Computed values

Compound & Symmetry & Case & Theory & Remark & Result \\
\hline
Hf3TiSe8 & R-3m & - & HSE06 & - & theoretical lowest direct bandgap 0.69 eV; theoretical band gap with SOC 0.48 eV; theoretical spin-orbit-corrected direct band-gap energy 0.48 eV \\
Lu$_{0.25}$Sc$_{0.75}$Ag$_4$ & I4/m & random solid solution & r2SCAN & - & mixing enthalpy 0.9 meV/atom; enthalpic interaction parameter 0.023 eV per shared site; calculated density 9.41 g cm⁻³; relative volume of mixing ΔV$_{mix}$/V$_{Vegard}$ 0.0 % \\
Re$_2$N & P6$_3$/mmc & - & PBEsol & - & cell volume per atom 11.3 Å3/atom \\
LaRu2Sb2 & P4/nmm & - & r2SCAN & - & σ$_{abs}$/V for a small spherical nanoparticle in water at λ = 400–700 nm 19 μm²/μm³; σ$_{abs}$/V for a small spherical nanoparticle in water at λ = 700–1350 nm 6.4 μm²/μm³ \\
Nb$_4$RbBr$_{11}$ & Pmma & - & r²SCAN+rVV10 & - & hull distance 3 meV/atom; E$_{coh}$ per atom 3.98 eV per atom; calculated density 5.21 g cm⁻³ \\
NpCuKCl$_6$ & P$\bar{3}$1c & - & r²SCAN+U+rVV10 & - & abs(C$_Q$) for Cu 1.98 MHz; highest NQR transition frequency for Cu 0.989 MHz; principal EFG component V$_{zz}$ at the Cl site -4.94 ×10²¹ V/m²; asymmetry parameter of the electric field gradient at Cl 0.30; abs(C$_Q$) for Cl 9.77 MHz; highest NQR transition frequency for Cl 4.96 MHz \\
ZnMnLa$_2$N & P4/mmm & - & PBEsol+SOC & - & magnetization M 0.00 Bohr magnetons per atom \\
BaPd2Zn2 & Fddd & - & r2SCAN & metallic, and in good metals electrons carry most of the heat & B/G ratio 4.89; speed of longitudinal sound waves 2.95 km/s; v$_t$ 1.18 km/s; Debye-averaged speed of sound 1.34 km/s; T$_D$ 141 K; lower limit of lattice thermal conductivity 0.37 W/mK \\
GaBe$_2$CuTe$_4$ & I$\bar{4}$ & - & HSE06 & - & theoretical E$_{gap}$ 1.62 eV \\
monoclinic double perovskite NbYSr$_2$O$_6$ & - & n-type carriers & r²SCAN + spin-orbit coupling & - & Seebeck coefficient S at T = 600 K and doping concentration 1e+18 cm⁻³ -706 μV K⁻¹; Seebeck coefficient S at T = 600 K and doping concentration 1e+19 cm⁻³ -509 μV K⁻¹; Seebeck coefficient S at T = 600 K and doping concentration 1e+20 cm⁻³ -321 μV K⁻¹; Seebeck coefficient S at T = 600 K and doping concentration 1e+21 cm⁻³ -156 μV K⁻¹ \\
Sn$_3$Pd$_{12}$Mo & P4/mmm & - & r2SCAN & - & density of states at the Fermi energy 0.33 per eV per atom \\
TiZrPb$_2$O$_6$ & P4mm & - & DD-r²SCANH with spin-orbit coupling & - & theoretical E$_{gap}$ 3.69 eV \\